Calculated properties

WC-type ZrTe was studied in r2SCAN (remark: may be too low, without LO-TO splitting), where its phonon cutoff frequency equals 216 cm-1.